First-principles data

ThRhSn (space group P-62m); linear response in r2SCAN; electron-phonon coupling constant λ (r2SCAN) 0.20